Task: estimate the SCAN result for HfSc3N4 (Pm-3m) (remark: doubtful: it includes the strain energy of another functional's geometry).
Answer: enthalpy of mixing ΔH_mix from the Fm-3m end members HfN and ScN -67.67 meV/atom